First-principles data

Compound  Space group  Functional  Unit cell volume (Z = 2) [Å³]
V5Mo  Cmmm  PET-OMat-S (machine-learned potential)  165.7